First-principles data

Formula & Symmetry & Method & Result \\
\hline
Al3 Cu1 Ti2 & Pm & DFT (LDA) & conventional cell volume 88.83 Å³; number of atoms in the cell 6; volume per atom 14.80 Å³ \\
GaAl3As3Sb & R3m & optPBE-vdW & conventional cell volume (hexagonal axes) 609.8 Å³; number of atoms in the cell 24 \\